r²SCAN run on Ti3Si (P4_2/n, No. 86), at 300 K finished: 100 × F_cubic/F_harmonic at classical thermal displacements = 14, percent of heat-carrying phonon scattering due to four-phonon processes = 4, coherence contribution to lattice thermal conductivity in percent = 4
r²SCAN run on CaTi4O9 (P4/n), at 600 K finished: 100 × F_cubic/F_harmonic at classical thermal displacements = 21, percent of heat-carrying phonon scattering due to four-phonon processes = 11, coherence contribution to lattice thermal conductivity in percent = 27
r²SCAN+U run on weberite-type CrNiAg2F7, at 300 K finished: 100 × F_cubic/F_harmonic at classical thermal displacements = 22, percent of heat-carrying phonon scattering due to four-phonon processes = 26, coherence contribution to lattice thermal conductivity in percent = 49
r²SCAN+rVV10 run on CaSr2Se3 (Immm, No. 71), at 600 K finished: 100 × F_cubic/F_harmonic at classical thermal displacements = 26, percent of heat-carrying phonon scattering due to four-phonon processes = 19, coherence contribution to lattice thermal conductivity in percent = 5
r²SCAN run on Zn2Na2O3 (P4_32_12, No. 96), at 300 K finished: 100 × F_cubic/F_harmonic at classical thermal displacements = 24, percent of heat-carrying phonon scattering due to four-phonon processes = 10, coherence contribution to lattice thermal conductivity in percent = 17
r²SCAN run on perovskite CaCsH3 (Pm-3m, No. 221), at 300 K finished: 100 × F_cubic/F_harmonic at classical thermal displacements = 20, percent of heat-carrying phonon scattering due to four-phonon processes = 11, coherence contribution to lattice thermal conductivity in percent = 3
r²SCAN run on GdNiSb (F-43m), at 300 K finished: 100 × F_cubic/F_harmonic at classical thermal displacements = 14, percent of heat-carrying phonon scattering due to four-phonon processes = 9, coherence contribution to lattice thermal conductivity in percent = 1
r²SCAN run on BaNb2O11P2 (R-3c, No. 167), at 300 K finished: 100 × F_cubic/F_harmonic at classical thermal displacements = 13, percent of heat-carrying phonon scattering due to four-phonon processes = 18, coherence contribution to lattice thermal conductivity in percent = 32
r²SCAN run on dolomite-type MgSnB2O6, at 600 K finished: 100 × F_cubic/F_harmonic at classical thermal displacements = 18, percent of heat-carrying phonon scattering due to four-phonon processes = 7, coherence contribution to lattice thermal conductivity in percent = 6
r²SCAN run on Sr2NiN2 (I4/mmm), at 600 K finished: 100 × F_cubic/F_harmonic at classical thermal displacements = 27, percent of heat-carrying phonon scattering due to four-phonon processes = 16, coherence contribution to lattice thermal conductivity in percent = 5
r²SCAN+rVV10 run on ZrOTe (P4/nmm, No. 129), at 300 K finished: 100 × F_cubic/F_harmonic at classical thermal displacements = 15, percent of heat-carrying phonon scattering due to four-phonon processes = 4, coherence contribution to lattice thermal conductivity in percent = 1
r²SCAN+rVV10 run on Sn2ZnCdSb4 (I-4, No. 82), at 600 K finished: 100 × F_cubic/F_harmonic at classical thermal displacements = 27, percent of heat-carrying phonon scattering due to four-phonon processes = 30, coherence contribution to lattice thermal conductivity in percent = 4
r²SCAN+rVV10 run on Ac2GeCl2 (P-3m1), at 300 K finished: 100 × F_cubic/F_harmonic at classical thermal displacements = 20, percent of heat-carrying phonon scattering due to four-phonon processes = 6, coherence contribution to lattice thermal conductivity in percent = 3
r²SCAN run on K2CN2 (C2/m, No. 12), at 300 K finished: 100 × F_cubic/F_harmonic at classical thermal displacements = 20
r²SCAN run on Fe2CaPN (Cmcm, No. 63), at 600 K finished: 100 × F_cubic/F_harmonic at classical thermal displacements = 23, percent of heat-carrying phonon scattering due to four-phonon processes = 6, coherence contribution to lattice thermal conductivity in percent = 3
r²SCAN run on MnYS3 (Pnma, No. 62), at 600 K finished: 100 × F_cubic/F_harmonic at classical thermal displacements = 26, percent of heat-carrying phonon scattering due to four-phonon processes = 17, coherence contribution to lattice thermal conductivity in percent = 39